First-principles data

InAl3P3Bi [P3m1] | r2SCAN | lowest optical phonon at the zone centre (negative if imaginary) 40.49 cm⁻¹
delafossite CoPdO2 [R-3m], -1.2% (0001) biaxial strain | HSE06 | lowest optical phonon at the zone centre (negative if imaginary) 172.2 cm⁻¹
Nb3B4 [Immm] | PBEsol | lowest optical phonon at the zone centre (negative if imaginary) 199.8 cm⁻¹
KHCl2 [C2/c] | MACE-MPA-0 (machine-learned potential) (remark: doubtful: it relaxed to a cell whose proportions differ from the given one's by over 8%) | lowest optical phonon at the zone centre (negative if imaginary) 12.79 cm⁻¹
In2CuSbSe2 [I-4m2] | PBEsol | lowest optical phonon at the zone centre (negative if imaginary) 32.69 cm⁻¹
cubic perovskite strontium metasilicate, pressurized to 15 GPa | r2SCAN+D4 | lowest optical phonon at the zone centre (negative if imaginary) 286.5 cm⁻¹ | mean electronic relative permittivity 3.633 | long-wavelength refractive index (mean over directions) 1.906 | birefringence (extraordinary less ordinary index) 0.000 [measured: SrSiO3 (monoclinic) at ambient pressure: refractive index 1.637 (at 589 nm, larger of two listed indices)]
AgPt4Cd3 [I4/mmm] | r2SCAN | lowest optical phonon at the zone centre (negative if imaginary) 69.18 cm⁻¹
rhombohedral antimony [R-3m] | HSE12s | lowest optical phonon at the zone centre (negative if imaginary) 130.1 cm⁻¹